Computed values

r2SCAN meta-GGA run on ordered V3Ga0.5Al0.5 (Pm-3) finished: reflectance at 450 nm = 56 %, reflectance at 550 nm = 58 %, reflectance at 633 nm = 56 %, reflectance at 650 nm = 56 %
r2SCAN meta-GGA run on Bi3 Nb12 Sb1 (Pmmm) finished: reflectance at 450 nm = 55 %, reflectance at 550 nm = 59 %, reflectance at 633 nm = 57 %, reflectance at 650 nm = 57 %
r2SCAN meta-GGA run on Ca1 Ge1 Rh1 Si2 (I4mm) finished: reflectance at 450 nm = 51 %, reflectance at 550 nm = 52 %, reflectance at 633 nm = 61 %, reflectance at 650 nm = 62 %
r2SCAN meta-GGA run on Sr2CaMg3 (P4/mmm) finished: reflectance at 450 nm = 57 %, reflectance at 550 nm = 62 %, reflectance at 633 nm = 55 %, reflectance at 650 nm = 54 %
r2SCAN meta-GGA run on Co1 Ni1 Rh1 Ti1 (Pmmm) finished: reflectance at 450 nm = 67 %, reflectance at 550 nm = 66 %, reflectance at 633 nm = 65 %, reflectance at 650 nm = 65 %
r2SCAN meta-GGA run on Bi1 Ti2 (I4/mmm) finished: reflectance at 450 nm = 55 %, reflectance at 550 nm = 55 %, reflectance at 633 nm = 57 %, reflectance at 650 nm = 57 %
r2SCAN meta-GGA run on Co2 Ge2 Th1 (I4/mmm) finished: reflectance at 450 nm = 41 %, reflectance at 550 nm = 42 %, reflectance at 633 nm = 41 %, reflectance at 650 nm = 41 %
r2SCAN meta-GGA run on VFe2Pd (P4/mmm) finished: reflectance at 450 nm = 68 %, reflectance at 550 nm = 61 %, reflectance at 633 nm = 60 %, reflectance at 650 nm = 60 %
r2SCAN meta-GGA run on Cr1 N3 Sr3 (P63/m) finished: reflectance at 450 nm = 24 %, reflectance at 550 nm = 29 %, reflectance at 633 nm = 24 %, reflectance at 650 nm = 24 %
r2SCAN meta-GGA run on Ca1 Si1 (Cmcm) finished: reflectance at 450 nm = 43 %, reflectance at 550 nm = 39 %, reflectance at 633 nm = 36 %, reflectance at 650 nm = 36 %
r2SCAN+rVV10 run on P1 Te5 Zr4 (C2/m) finished: reflectance at 450 nm = 33 %, reflectance at 550 nm = 43 %, reflectance at 633 nm = 50 %, reflectance at 650 nm = 50 %
r2SCAN meta-GGA run on Cr1 Mn1 Ta1 W1 (F-43m) finished: reflectance at 450 nm = 61 %, reflectance at 550 nm = 62 %, reflectance at 633 nm = 65 %, reflectance at 650 nm = 65 %
r2SCAN meta-GGA run on LaMgZnGe2 (I-4m2) finished: reflectance at 450 nm = 50 %, reflectance at 550 nm = 55 %, reflectance at 633 nm = 57 %, reflectance at 650 nm = 57 %
r2SCAN meta-GGA run on Ga1 Mg2 Pd8 (C2/m) finished: reflectance at 450 nm = 55 %, reflectance at 550 nm = 59 %, reflectance at 633 nm = 62 %, reflectance at 650 nm = 62 %
r2SCAN meta-GGA run on C1 Ge2 La3 Y1 (Immm) finished: reflectance at 450 nm = 41 %, reflectance at 550 nm = 40 %, reflectance at 633 nm = 42 %, reflectance at 650 nm = 42 %
r2SCAN meta-GGA run on Au1 C2 Cr4 Ga1 (P-6m2) finished: reflectance at 450 nm = 43 %, reflectance at 550 nm = 49 %, reflectance at 633 nm = 57 %, reflectance at 650 nm = 58 %